TlNbCl6 [C2/c] was studied in r²SCAN+rVV10, where its volume per atom equals 26 Å^3/atom.